{"formula": "niobium(IV) selenide", "sg": "P6_3/mmc", "xc": "optB88-vdW", "density of states N(E) averaged over approximately E_F ± 0.4 eV [states/eV per atom]": 0.649}
{"formula": "amorphous Ti91Si9 oxide", "xc": "r²SCAN+rVV10", "remark": "a learned potential made the glass", "high-frequency dielectric constant": 5.26, "relative permittivity ε_r (static)": 28.0}
{"formula": "Y6C2I7", "sg": "C2/m", "xc": "r²SCAN+rVV10", "n(Y 4d) per atom summed over filled states": 2.0, "n(C 2p) per atom summed over filled states": 3.4, "occupied C 2p band centre relative to E_F [eV]": -2.30, "n(I 5p) per atom summed over filled states": 5.2, "occupied I 5p band centre relative to E_F [eV]": -4.43}
{"formula": "antifluorite K2ReCl6", "sg": "Fm-3m", "xc": "r²SCAN+rVV10", "ρ [g/cm3]": 3.44, "measured": "density 3.34 g/cm³"}
{"formula": "NaCaSiO3(OH)", "sg": "P2_1", "xc": "r2SCAN", "constant-volume specific heat capacity at 298 K [J g⁻¹ K⁻¹]": 0.832}
{"formula": "C5H18N2O21Se6V3", "sg": "P1", "xc": "r²SCAN+U+rVV10", "G [GPa]": 15.5, "elastic modulus [GPa]": 40.1, "Poisson's ratio σ": 0.29, "ρ [g/cm3]": 3.05, "K [GPa]": 31.9, "universal anisotropy factor A_U": 1.3}
{"formula": "Ti6InGaO2", "sg": "Amm2", "xc": "PBEsol", "formation energy [eV per atom]": -1.34}
{"formula": "SrSn3", "sg": "R-3m", "xc": "the Boltzmann equation for a metal (on r²SCAN's electron-phonon coupling, with PBEsol's spin-orbit correction)", "electronic mean free path ℓ at T = 300 K from r²SCAN, with any spin–orbit coupling correction included [nm]": 3.4, "phonon-limited electrical resistivity at 300 K (r2SCAN, including any spin-orbit correction) [micro-ohm cm]": 96.87, "r2SCAN resistivity of a square wire of width 8 nm at 300 K, including any spin-orbit correction [micro-ohm cm]": 107.1, "r2SCAN Drude scattering time τ of electrons at 300 K, including any SOC correction [fs]": 5.1, "electrical resistivity anisotropy ratio (max/min)": 1.25, "electrical resistivity due to phonon scattering at 300 K along the least resistive direction [micro-ohm cm]": 83.98}
{"formula": "RbMo3Se3", "sg": "P63/m", "xc": "HSE06 with spin–orbit coupling", "σ_aa/τ at zero doping and T = 300 K [×10¹⁸ per Ω m s]": 0.020, "σ_aa/τ at zero doping and T = 600 K [×10¹⁸ per Ω m s]": 0.022, "σ_aa/τ at zero doping and T = 900 K [×10¹⁸ per Ω m s]": 0.028, "undoped electrical conductivity over relaxation time along the c axis at 300 K [×10¹⁸ per Ω m s]": 180, "undoped electrical conductivity over relaxation time along the c axis at 600 K [×10¹⁸ per Ω m s]": 220, "undoped electrical conductivity over relaxation time along the c axis at 900 K [×10¹⁸ per Ω m s]": 220}
{"formula": "D019 WIr3", "xc": "r2SCAN", "ρ [g/cm3]": 21.86, "energy above the lowest-energy combination of other phases [meV per atom]": -65, "cohesive energy [eV per atom]": 7.70, "DOS at the Fermi level [per eV per atom]": 0.50}
{"formula": "C15H16ClNO2S", "sg": "P-1", "xc": "r²SCAN+rVV10", "energy above the hull (EAH) [meV per atom]": 207, "cohesive energy [eV per atom]": 4.82, "ρ [g/cm3]": 1.53}
{"formula": "barium hexafluoroarsenate", "sg": "P1", "xc": "r²SCAN and r²SCAN+rVV10", "remark": "signs depend on the cell's orientation", "electro-optic coefficient r63 [pm/V]": 0.17, "electro-optic coefficient r43 [pm/V]": -0.10, "electro-optic coefficient r13 [pm/V]": 0.08, "electro-optic coefficient r23 [pm/V]": -0.07, "electro-optic coefficient r21 [pm/V]": 0.05, "electro-optic coefficient r31 [pm/V]": 0.05}
{"formula": "TaRh3Co3Al", "sg": "Amm2", "case": "+2.25% shear strain between [001] and [010]", "xc": "PBEsol", "density of states N(E) averaged over approximately E_F ± 0.2 eV [states/eV per atom]": 0.949, "strain energy [meV per atom]": 2.319, "σ_shear [GPa]": 2.594}
{"formula": "Ca6Au3Ge5", "sg": "Cm", "xc": "r2SCAN", "formation energy [eV per atom]": -0.78}
{"formula": "MgPt6Ge", "sg": "P4/mmm", "xc": "r2SCAN", "K_0 [GPa]": 220}
{"formula": "TeSeI2", "sg": "Cm", "xc": "r²SCAN+rVV10", "nearest-neighbour Te–Se distance [angstrom]": 2.65, "nearest-neighbour Te–I distance [angstrom]": 2.83}
{"formula": "Cs2FeCl5", "sg": "P2_1/c", "xc": "r²SCAN+U+rVV10", "nearest-neighbour Fe–Cl distance [angstrom]": 2.19, "nearest-neighbour Cs–Cl distance [angstrom]": 3.28}
{"formula": "LaMg5", "sg": "F-43m", "xc": "PET-OMAD-S (machine-learned potential)", "softest optical mode frequency at q = 0 (negative if unstable) [cm⁻¹]": 99.67}
{"formula": "Hf4AuC2Sb", "sg": "P-6m2", "xc": "r2SCAN", "ε_2 at 3 eV excluding the intraband (Drude) term": 9.6, "ε_2 at 5 eV excluding the intraband (Drude) term": 9.7}
{"formula": "InGaZnO4", "sg": "P2/m", "case": "Li on Zn's site next to a vacancy of In, an ordered alloy", "xc": "HSE06", "remark": "Li_Zn–v_In(-4) may not be converged; Li_Zn–v_In can rearrange into a lower defect", "total magnetic moment in charge state -4 [μB]": 0}
{"formula": "ordered YSb0.5As0.5", "sg": "P6_3/mmc", "xc": "r²SCAN+rVV10", "11 component of the elastic stiffness tensor in Voigt notation [GPa]": 122, "12 component of the elastic stiffness tensor in Voigt notation [GPa]": 42.9, "13 component of the elastic stiffness tensor in Voigt notation [GPa]": 50.0, "33 component of the elastic stiffness tensor in Voigt notation [GPa]": 138, "44 component of the elastic stiffness tensor in Voigt notation [GPa]": 63.8}
{"formula": "Sr2RuRhGe2", "sg": "P-4m2", "xc": "r2SCAN", "Sr 4d contribution to N(E_F) in states per eV per Sr atom": 0.68, "Ru 4d contribution to N(E_F) in states per eV per Ru atom": 0.62, "Rh 4d contribution to N(E_F) in states per eV per Rh atom": 0.33, "Ge 4s contribution to N(E_F) in states per eV per Ge atom": 0.026, "Ge 4p contribution to N(E_F) in states per eV per Ge atom": 0.31}
{"formula": "MgO", "sg": "Fm-3m", "case": "B on Mg's site next to Ga on Mg's site", "xc": "HSE06", "remark": "B_Mg–Ga_Mg(-3) has rearranged away from the named sites; the host may rearrange around B_Mg–Ga_Mg(-3); some electrons of B_Mg–Ga_Mg(-3) may be the host's own; some electrons of B_Mg(-2) may be the host's own", "pairing energy (positive if bound) for B_Mg^-2 + Ga_Mg^-1 → (B_Mg–Ga_Mg)^-3 [eV]": 1.59}
{"formula": "In2CrF6", "sg": "C2/m", "xc": "HSE06", "largest absolute integrated magnetization in any Cr atomic sphere [μB]": 2.42}